Calculated properties

ScYBN3 (space group C2/m) by PET-MAD-S 1.6 (machine-learned potential) -> unit-cell volume (Z = 4) 259.3 Å³
WCs2I6 (space group Fm-3m) by MS-B86bl -> unit-cell volume (36 atoms) 1816 Å³
Al3CoNb2 (space group Cmcm) by r²SCAN -> unit-cell volume (24 atoms) 356.2 Å³
Ti8B16H (space group P-6m2) by r²SCAN -> unit-cell volume 206.0 Å³, number of formula units Z 1
C11b AlCr2 by LDA -> unit-cell volume (6 atoms) 71.31 Å³
Lu8Fe2InGa5 (space group I4/mmm) by PET-OMat-S (machine-learned potential) -> unit-cell volume 666.7 Å³, number of formula units Z 2, volume per atom 20.83 Å³
SrO2 (space group Pnma) by PBEsol -> unit-cell volume (12 atoms) 205.6 Å³
Pd3Hf (space group I4/mmm) by r²SCAN -> unit-cell volume (8 atoms) 127.2 Å³, volume per atom 15.90 Å³
In2AlSb3 (space group C222) by LDA -> unit-cell volume 766.9 Å³, number of formula units Z 4, volume per atom 31.95 Å³
CrKCl2 (space group C2/m) by r2SCAN+rVV10 -> unit-cell volume (8 atoms) 209.0 Å³, volume per atom 26.12 Å³
AsInPbCl6 (space group P312) by HSE06 -> unit-cell volume (Z = 1) 296.3 Å³
CdBe5 (space group R32) by PBEsol -> unit-cell volume (hexagonal axes) 184.4 Å³, number of formula units Z 3
Cu3Co2 (space group R-3m) by PET-OMat-S (machine-learned potential) -> unit-cell volume (hexagonal axes, Z = 3) 171.0 Å³, volume per atom 11.40 Å³
Mg3PCl3 (space group Pm) by PBEsol -> unit-cell volume 190.1 Å³, number of atoms in the cell 7, volume per atom 27.16 Å³
tetragonal TiCaO3 by PBE -> unit-cell volume 229.8 Å³, number of atoms in the cell 20
Sn2AuInCu2 (space group P-4m2) by PBEsol -> unit-cell volume 118.2 Å³, number of formula units Z 1, volume per atom 19.70 Å³
SbSeBr (space group P63mc) by r2SCAN+D3(BJ) -> unit-cell volume 179.1 Å³, number of formula units Z 2, volume per atom 29.85 Å³
Zr2AuCu (space group P4/mmm) by PBEsol -> unit-cell volume 72.33 Å³, number of atoms in the cell 4
Sn2CuMgSb4 (space group I-4) by r²SCAN -> unit-cell volume 1539 Å³, number of atoms in the cell 48
Bi4SeS (space group P-3m1) by PBE+D3(BJ) -> unit-cell volume 352.0 Å³, number of atoms in the cell 12
SnGeSi22 (space group P1) by RPBE -> unit-cell volume (Z = 1) 515.1 Å³, volume per atom 21.46 Å³
Pt3IrSi4 (space group Pm) by PET-OMat-S (machine-learned potential) -> unit-cell volume 120.5 Å³, number of atoms in the cell 8
Pd9Fe2Cr (space group P4/mmm) by r²SCAN -> unit-cell volume (12 atoms) 174.5 Å³, volume per atom 14.54 Å³
Pd3Te2 (space group Cmcm) by PET-OMat-S (machine-learned potential) -> unit-cell volume (Z = 4) 404.4 Å³, volume per atom 20.22 Å³
Cd4OSe2S (space group Pc) by r²SCAN -> unit-cell volume (16 atoms) 390.2 Å³
Sn3SiO8 (space group P-4m2) by MACE-MPA-0 (machine-learned potential) -> unit-cell volume 313.5 Å³, number of atoms in the cell 12
CoMnCaB6 (space group Imm2) by r²SCAN -> unit-cell volume 161.1 Å³, number of formula units Z 2
AlGaNP (space group P3m1) by PBEsol -> unit-cell volume (4 atoms) 61.73 Å³
HgCdCs2F6 (space group Fm-3m) by PBE+SOC -> unit-cell volume 777.4 Å³, number of formula units Z 4, volume per atom 19.43 Å³
Cd3Al3Rh4Ir2 (space group Pmmm) by HSE06 -> unit-cell volume 176.8 Å³, number of formula units Z 1
Tl3PS4 (space group Pnma) by B3LYP (remark: it relaxed far from the starting structure) -> unit-cell volume 1044 Å³, number of formula units Z 4, volume per atom 32.62 Å³
Na15AgPt8H16F64 (space group C2) by r²SCAN -> unit-cell volume (208 atoms) 2390 Å³